Calculated properties

When Cu₇Li₃ (space group C2/m) is calculated with r²SCAN, the mean distance from the Li site to its 12 nearest neighbours is 2.557 Å.